LaYPd4 (F-43m), spin-orbit: if heavy by phonons alone in r2SCAN, at 300 K => phonon-limited resistivity at 300 K 59.12 μΩ cm, mean free path of electrons at 300 K in r2SCAN, with any correction for spin-orbit coupling 5.6 nm
Th2BiTe (P4/mmm), spin-orbit: if heavy by the Boltzmann equation for a metal (on r2SCAN's electron-phonon coupling, with PBEsol's spin-orbit correction) => phonon-limited resistivity at 300 K 45.36 μΩ cm, phonon-limited resistivity at 300 K along the best direction in r2SCAN, with any correction for spin-orbit coupling 44.60 μΩ cm, ratio of the highest to the lowest resistivity by direction in r2SCAN, with any correction for spin-orbit coupling 1.05, mean free path of electrons at 300 K in r2SCAN, with any correction for spin-orbit coupling 4.8 nm, Drude lifetime of the electrons at 300 K in r2SCAN, with any correction for spin-orbit coupling 8.1 fs, resistivity at 300 K of a square wire 8 nm wide in r2SCAN, with any correction for spin-orbit coupling 58.9 μΩ cm
CaNi5Si2 (I4/mmm), spin-orbit: if heavy by phonons alone in r2SCAN, at 300 K => phonon-limited resistivity at 300 K 11.83 μΩ cm, mean free path of electrons at 300 K in r2SCAN, with any correction for spin-orbit coupling 14.7 nm